First-principles data

- rhombohedral Na2TlIn6 intermetallic [R-3m, rhombohedral]: r2SCAN mean Bader basin volume (Na) 10.1 Å³, mean Bader basin volume (Tl) 29.5 Å³, mean Bader basin volume (In) 31.8 Å³